First-principles data

According to PET-OMat-S (machine-learned potential), CNbTa (#156) has a unit-cell volume (Z = 1) of 42.39 Å³.

According to r²SCAN+rVV10, As2B3Ga3N4 (#38) has a conventional cell volume of 336.7 Å³ and a number of atoms in the cell of 24.

According to r²SCAN, AgAu2BaSn (#119) has a unit cell volume (10 atoms) of 252.8 Å³ and a volume per atom of 25.28 Å³.

At the PBEsol level, Nb2O6S2TiV (#38) shows a unit cell volume (Z = 2) of 299.8 Å³.

According to MACE-MPA-0 (machine-learned potential), Hg3SiO5 (P4/nmm) has a unit cell volume (Z = 2) of 260.1 Å³.

At the r²SCAN+rVV10 level, Ag2CdSnSe4 (Pm) shows a conventional cell volume (8 atoms) of 221.6 Å³.

At the PBEsol level, C4Ge3Sn3 (#160) shows a unit-cell volume (hexagonal axes) of 486.3 Å³, a number of formula units Z of 3 and a volume per atom of 16.21 Å³.

According to r²SCAN, CaY2 (#63) has a unit cell volume of 432.5 Å³, a number of atoms in the cell of 12 and a volume per atom of 36.04 Å³.

According to r²SCAN+U+rVV10, Cl6Ti2V (#12) has a cell volume V of 404.5 Å³ and a number of atoms in the cell of 18.

According to r²SCAN, AlAu6La2 (#164) has a unit cell volume of 195.1 Å³ and a number of formula units Z of 1.

At the r²SCAN level, CrCu3 (#221) (remark: not the ground state) shows a unit cell volume of 50.40 Å³ and a number of atoms in the cell of 4.

According to r²SCAN+U, melilite-type Ca2CoO7Si2 has a volume of the conventional unit cell (Z = 2) of 307.0 Å³ and a volume per atom of 12.79 Å³.

At the r²SCAN+rVV10 level, Bi2Cs3KO5 (#8) shows a cell volume (Z = 2) of 573.5 Å³.

At the PBEsol level, Bi4CsKMg4Na2 (#107) shows a volume of the unit cell (24 atoms) of 798.4 Å³ and a volume per atom of 33.27 Å³.

At the HSE06+D3(BJ) level, CaI6Th (#12) shows a unit cell volume (16 atoms) of 668.8 Å³.

According to r²SCAN+rVV10, BiCuSb2 (#164) has a cell volume V of 101.2 Å³ and a number of atoms in the cell of 4.

At the PBEsol level, Ta2O5 (Pbam) shows a unit cell volume (14 atoms) of 243.6 Å³.

According to r²SCAN, K2OS2Ti (#15) has a unit cell volume (Z = 4) of 543.8 Å³.

According to r²SCAN, Ca2PaS4 (#55) has a unit cell volume of 349.0 Å³, a number of formula units Z of 2 and a volume per atom of 24.93 Å³.

According to r²SCAN, As8Ni2Zr7 (#6) has a unit-cell volume of 339.3 Å³ and a number of atoms in the cell of 17.

According to r²SCAN+SOC, Ge7Si (#115) has a unit cell volume of 179.5 Å³ and a number of formula units Z of 1.

At the EAM (force field) level, CoFe2Ni (#25) (remark: doubtful: it relaxed to a cell whose proportions differ from the given one's by over 8%) shows a unit cell volume of 45.81 Å³ and a number of formula units Z of 1.

At the HSE06 level, IrCu (Pm-3m) shows a unit cell volume (Z = 1) of 25.77 Å³.

According to PBE0, Be2F7Sc (#5) has a cell volume V (20 atoms) of 252.2 Å³.

According to PBEsol+D3(BJ), ordered Cs0.5Li2.5Bi (#156) has a unit cell volume of 206.3 Å³, a number of atoms in the cell of 8 and a volume per atom of 25.79 Å³.

According to r²SCAN+rVV10, Ag3GeS4 (#121) has a unit cell volume of 352.0 Å³ and a number of atoms in the cell of 16.

At the PBEsol level, CoMn2Ni3Sc2 (#69) (remark: doubtful: it relaxed to a cell whose proportions differ from the given one's by over 8%) shows a unit cell volume of 419.3 Å³ and a number of formula units Z of 4.

According to PET-MAD-S 1.6 (machine-learned potential), F6NiTl2 (#164) has a volume of the unit cell (Z = 1) of 134.1 Å³.

At the PBE level, HfN2Nb (#187) shows a unit-cell volume (Z = 1) of 44.70 Å³.

At the r²SCAN level, Hf2Ni9Zn (#123) shows a volume of the unit cell of 144.8 Å³ and a number of atoms in the cell of 12.

At the r²SCAN+rVV10 level, BrCsI2Pb perovskite (#123) shows a cell volume (5 atoms) of 231.8 Å³ and a volume per atom of 46.37 Å³.

At the r²SCAN+U level, CuFe4O8Zn (#216) shows a cell volume (Z = 4) of 600.3 Å³.